Within DFT (r2SCAN), TiTaMnRu (F$\bar{4}$3m, #216) is found to have an energy above hull (E$_{hull}$) of 57 meV/atom, a cohesive energy per atom of 5.97 eV atom⁻¹, a Fermi-level density of states of 0.25 per eV per atom, a Sommerfeld constant without mass enhancement of 2.36 mJ/(mol K²), a ρ of 11.12 g/cm^3 and a spin-orbit-corrected formation energy per atom of -0.433 eV atom⁻¹. Ta$_{3}$GaN (Cmcm, #63) was studied in r²SCAN, harmonic, where its upper edge divided by lower edge of the lowest-frequency gap in the r2SCAN phonon spectrum (set to 1 without a gap) equals 1.15, its vibrational zero-point energy at the r²SCAN level equals 43.0 meV/atom and its r2SCAN vibrational entropy at 298 K equals 145.0 J/(mol K). Zr$_{2}$PdPt$_{3}$Si$_{4}$ (P$\bar{4}$m2, #115) was studied in DFT (r2SCAN), where its energy above hull (E$_{hull}$) equals 65 meV/atom, its cohesive energy per atom equals 6.04 eV atom⁻¹, its Fermi-level density of states equals 0.34 per eV per atom, its Sommerfeld constant without mass enhancement equals 8.1 mJ/(mol K²), its ρ equals 10.12 g/cm^3 and its spin-orbit-corrected formation energy per atom equals -0.920 eV atom⁻¹. When Ca2CuO3 (Immm) is measured, the density is 4.21 g/cm³ (single crystal, X-ray density). Within DFT (r2SCAN), Ca2CuO3 (Immm) is found to have a density at 300 K of 4.21 g/cm^3, a static-lattice bulk modulus of 120 GPa, a modulus of hydrostatic compression at a temperature of 0 K of 116 GPa, a modulus of hydrostatic compression at a temperature of 300 K of 114 GPa, a Cp at 300 K of 126.6 J/(mol K) and a heat capacity per unit mass at 300 K of 0.661 J g⁻¹ K⁻¹. Nd2Co2Al (Immm) (at 5 GPa) was studied in PBEsol+DMFT, where its electronic specific heat coefficient C$_{el}$/T equals 10.375 mJ/(mol K²). Sc3InSe (P21/m) was studied in DFT (r2SCAN), where its energy above hull (E$_{hull}$) equals 107 meV/atom, its cohesive energy per atom equals 4.31 eV atom⁻¹, its Fermi-level density of states equals 0.59 per eV per atom, its Sommerfeld constant without mass enhancement equals 6.95 mJ/(mol K²) and its ρ equals 4.92 g/cm^3. Within DFT (r2SCAN), NiIrCuGa (F$\bar{4}$3m, #216) is found to have an energy above hull (E$_{hull}$) of 26 meV/atom, a cohesive energy per atom of 4.85 eV atom⁻¹, a Fermi-level density of states of 0.42 per eV per atom, a Sommerfeld constant without mass enhancement of 3.92 mJ/(mol K²), a ρ of 12.79 g/cm^3 and a spin-orbit-corrected formation energy per atom of -0.219 eV atom⁻¹. Measurements on unstrained NbCo2 (MgCu2 type, Fd-3m) find a Sommerfeld coefficient of 18.9 mJ/(mol K²). Within PBEsol+DMFT, NbCo2 (P63/mmc) (-0.8% biaxial strain in the (0001) plane) is found to have an electronic specific heat coefficient C$_{el}$/T of 14.898 mJ/(mol K²).